According to HSE06, the (001) surface plane of monoclinic VSi2O6 (C2/c, #15) (d_slab = 10.0 Å) (remark: doubtful: the run may have ended in a false, metastable or unconverged electronic or spin state) has a density of states within about 0.2 eV of the Fermi level of 0.142 states/eV per atom and a spin polarisation near the Fermi level of 100 %.

According to r²SCAN+U, monoclinic Zn2FeTaO6 (P21/m, #11) has a formation energy of -2.16 eV per atom.

At the r²SCAN level, Zn4Be3Ge3O13 (P-43n) shows a change of the mean refractive index with pressure of -0.62 10⁻³ per GPa, a largest stress-optic coefficient of 5.44 per TPa, a largest acousto-optic figure of merit for longitudinal sound of 0.55 10⁻¹⁵ s³/kg and a largest Brillouin figure n⁷p²/ρv of 1.7 10⁻⁹ m² s/kg.

According to r²SCAN, rhombohedral MgHgBr2 (R-3m, #166) has a r2SCAN gap without the coupling of 2.49 eV.

At the r²SCAN with HSE06 band edges level, the point defect F_Te in monoclinic KCu3Te2 (C2/m, #12) (Wyckoff position 4i (0.48, 0, 0.75), at the chemical potential limit that most favours the defect) shows a formation energy with Fermi level at valence band top (charge +1) of 1.45 eV and a formation energy with Fermi level at valence band top (charge -1) of 1.90 eV.

According to PBEsol, with HSE06's band energies, tetragonal Zn4TeSe2S (I-42m, #121) has a weighted electron mobility, the mobility times the density-of-states mass to the power 3/2 of 40 cm²/(V s) and an electron mobility along c, where the crystal is tetragonal, trigonal or hexagonal of 710 cm²/(V s).

According to r²SCAN, tetragonal Ti2TaZn3 (P4/mmm, #123) has an elastic constant (C11) of 241 GPa, an elastic constant (C12) of 61.9 GPa, an elastic constant (C13) of 103 GPa, an elastic constant (C33) of 180 GPa, an elastic constant (C44) of 119 GPa and an elastic constant (C66) of 44.7 GPa.

According to r²SCAN+rVV10, monoclinic BaSn4Bi2 (C2/m, #12) has a reflectance (450 nm) of 69 %, a reflectance (550 nm) of 69 %, a reflectance (633 nm) of 71 % and a reflectance (650 nm) of 71 %.